Calculated properties

Crystal & Symmetry & Theory & Energy offset between the first and second valence bands [eV] \\
\hline
RbTlRuBr6 & P312 & r2SCAN+rVV10 & 0.00 \\
TlErCr2O8 & P-3m1 & DFT-r2SCAN & 0.03 \\
Rb2MgO2 & Ibam & DFT-r2SCAN & 0.30 \\
KLaGeSe4 & P21 & r2SCAN+rVV10 & 0.22 \\
Rb2ZnO2 & Ibam & DFT-r2SCAN & 0.06 \\
C10H10ClNO & P21 & r2SCAN+rVV10 & 0.00 \\
PaI4F & I4/m & r2SCAN+rVV10 & 0.22 \\
ZnBeS2 & Cm & DFT-r2SCAN & 0.10 \\
C10H8CdCl4N2 & P21/c & r2SCAN+rVV10 & 0.00 \\
CaLa2O4 & Pnma & DFT-r2SCAN & 0.00 \\
Ca3In2Ge3O12 & Ia-3d & DFT-r2SCAN & 0.00 \\
ThAs8O18 & C2/c & DFT-r2SCAN & 0.00 \\